C5H9NO6S (No. 2) was studied in HSE06+D3 (remark: doubtful), where its harmonic average of the effective mass of holes over crystal directions equals 8.178 m_0.
Within PBEsol, MgCdHgZnS4 (No. 6) is found to have a harmonic average of the effective mass of holes over crystal directions of 0.334 m_0, a modulus of rigidity (Hill average) of 19.99 GPa, a modulus of elasticity (Hill average) of 54.28 GPa, a Poisson's ratio (Voigt–Reuss–Hill average) of 0.358 and an isotropic aggregate VP of 4.323 km/s.
Sr2AgO2I (No. 166) (cell parameters taken from Sr2AgO2Br) was studied in r2SCAN, where its harmonic average of the effective mass of holes over crystal directions equals 0.711 m_0 and its median optical transition energy equals 7.384 eV.
Within rVV10, H4SnNBr3 (R3) is found to have a harmonic average of the effective mass of holes over crystal directions of 0.449 m_0.
Mg4ZnSe2Te3 (R3m) was studied in LDA, where its harmonic average of the effective mass of holes over crystal directions equals 0.375 m_0.
As measured, unstrained TiO2 (anatase, I41/amd) has a hole mass of 0.8 m_e. Within vdW-DF-cx, anatase TiO2 (applied [001]–[110] shear of +1.5%) (remark: doubtful) is found to have a harmonic average of the effective mass of holes over crystal directions of 1.415 m_0.
C5FeO5 (No. 15) ((001)-plane biaxial strain: -2%) was studied in rVV10 (remark: doubtful), where its harmonic average of the effective mass of holes over crystal directions equals 5.655 m_0.
HgMg4Se2Te3 (No. 160) (-1.6% uniaxial strain parallel to [11-20]) was studied in r2SCAN, where its harmonic average of the effective mass of holes over crystal directions equals 0.292 m_0, its E_strain equals 1.089 meV/atom and its axial stress under uniaxial loading (tensile positive) equals -0.701 GPa.
CsInC2S6 (R-3) was studied in PBEsol, where its harmonic average of the effective mass of holes over crystal directions equals 1.361 m_0, its modulus of rigidity (Hill average) equals 10.14 GPa, its modulus of elasticity (Hill average) equals 26.63 GPa, its stiffness matrix element C11 equals 49.42 GPa and its stiffness matrix element C12 equals 10.54 GPa.
SiSe2 (No. 72) (+1.5% strain along the [100] axis, no transverse cell relaxation) was studied in r2SCAN+rVV10, where its harmonic average of the effective mass of holes over crystal directions equals 1.518 m_0.
AuInGeSe2S2 (No. 5) was studied in GLLB-SC (remark: doubtful), where its harmonic average of the effective mass of holes over crystal directions equals 0.389 m_0.
Within rVV10, a sheet of PbAt2 (No. 186) (number of layers: 4) is found to have a harmonic average of the effective mass of holes over crystal directions of 2.446 m_0.